First-principles data

Calculations on orthorhombic Ra3SrO4 (Cmmm, no. 65) with optB86b-vdW yield a unit cell volume (Z = 2) of 346.9 Å³ and a volume per atom of 21.68 Å³.